Crystal & Space group & System & Theory & Magnetic-ion PDOS normalized to the total DOS at the poorer DMFT gap edge (0 when the gap is absent or determined by a wide band) [%] \\
\hline
GeV2O6 & P42/mnm & u: 5.0, double counting: following, bands: r2scan, kelvin: 600 & r2SCAN+DMFT at 600 K with U = 5 eV & 88 \\